DFT results

| Formula | Space group | Case | Theory | Remark | Result |
|---|---|---|---|---|---|
| silicon carbide | No. 119 | neutral silicon-site vacancy ($\mathrm{V_{Si}}$), under +1% of biaxial strain in the (001) plane, 32-atom cell | PBE | - | net μ$_{spin}$ per cell 2 μ_B; highest spin moment of any atom 0.239 μ_B |
| Al$_3$GaP$_4$ | No. 215 | neutral aluminum-site vacancy ($\mathrm{V_{Al}}$), 32-atom cell | PBEsol | doubtful: the moment doesn't fit the electron count, so bands are partly filled on this k-mesh | net μ$_{spin}$ per cell 1.889 μ_B; highest spin moment of any atom 0.177 μ_B |
| In2Ga2Se3Te | P3m1 | Mn substituting for In (site 1 of 2), 1 in 8 | PBE+D3(BJ) | doubtful | net μ$_{spin}$ per cell 4 μ_B |
| Ti$_2$Pt$_2$GeSi | No. 115 | arsenic-for-germanium substitution ($\mathrm{As_{Ge}}$), 1 in 4 | PBE | doubtful | net μ$_{spin}$ per cell 0.198 μ_B; highest spin moment of any atom 0.028 μ_B |
| MnBi | P63/mmc | Sb substituting for Bi, 25% Sb | revPBE | - | net μ$_{spin}$ per cell 14.6 μ_B; highest spin moment of any atom 3.925 μ_B |